Computed values

amorphous (Al2O3)0.399(SiO2)0.503(MgO)0.098 by r2SCAN+rVV10 (remark: a learned potential made the glass) → electronic dielectric constant 2.56, static dielectric constant 6.93
W2RhIr (Pmmm, no. 47) by DFT (r2SCAN) → field gradient Vzz (W) 5.39 ×10²¹ V/m², field gradient's asymmetry (W) 0.08, field gradient Vzz (Rh) 1.11 ×10²¹ V/m², field gradient's asymmetry (Rh) 0.57
MnPd2Pt9 (P4/mmm, no. 123) by DFT (r2SCAN) → states at the Fermi level 1.32 per eV per atom
AgZnAsO4 (I-4, no. 82), H_i defect, at the chemical potentials of the host's decomposition phases by r2SCAN with HSE06 band edges (remark: further charges may be stable) → formation energy with Fermi level at valence band top (charge +1) -0.69 eV, formation energy with Fermi level at valence band top (charge -1) 4.75 eV
B2 TaRu by DFT (r2SCAN) → mean Bader charge (Ta) 1.19 e, mean Bader charge (Ru) -1.19 e
Cd6S2SeTe3 (Cm, no. 8), +2% biaxial (001) strain at constant perpendicular cell length by DFT (r2SCAN) → mean electron effective mass 0.10 m_e
Ga6AlSn (P4/mmm) by DFT (r2SCAN) → width of hyperbolic range 0.00 eV, mean interband ε2 from 800 to 2500 nm 85
Mn3Sn2S2 (R-3m, no. 166) by DFT-PBEsol → volume 15.8 Å³/atom
TiN (P63/mmc, no. 194), NiAs-type starting geometry by RPA@r2SCAN → formation energy -1.53 eV/atom; vs expt.: TiN (rock-salt (B1), Fm-3m): formation enthalpy -338 kJ/mol (293 K)
Cu7Cd (Fm-3m) by vdW-DF-cx → density of states within about 0.2 eV of the Fermi level 0.313 states/eV per atom
ordered YSn0.5Ge0.5 (P21/m, no. 11) by DFT (r2SCAN) → states at the Fermi level per eV per atom of its element (Y 4d) 0.65, states at the Fermi level per eV per atom of its element (Sn 5s) 0.005, states at the Fermi level per eV per atom of its element (Sn 5p) 0.22, states at the Fermi level per eV per atom of its element (Ge 4s) 0.006, states at the Fermi level per eV per atom of its element (Ge 4p) 0.17
SnFe3Ge2 (P6/mmm), -1.5% uniaxial strain along [11-20] by hybrid DFT (HSE06) → volume 16.5 Å³/atom
CuCrTiO4 (C2/m) by r2SCAN+U (remark: the magnetic order is undecided) → net magnetic moment 0.43 μB/atom
Br (I4/m) by CHGNet 0.3.0+D3(BJ) (machine-learned potential) (remark: doubtful: it relaxed to a cell whose proportions differ from the given one's by over 8%) → lowest optical phonon at the zone centre (negative if imaginary) -25.38 cm⁻¹
AgMg2GaS4 (I-42m), Ga on Mg's site by DD-RSH-CAM (remark: further charges may be stable) → transition level above valence band (+1/-1) 3.60 eV, transition level below conduction band (+1/-1) 0.51 eV
LaOF (Pnma) by DFT (r2SCAN) → field gradient Vzz (La) 10.1 ×10²¹ V/m², field gradient's asymmetry (La) 0.86, quadrupole coupling size (La) 50.6 MHz, highest NQR line (La) 9.97 MHz, field gradient Vzz (O) -0.35 ×10²¹ V/m², field gradient's asymmetry (O) 0.54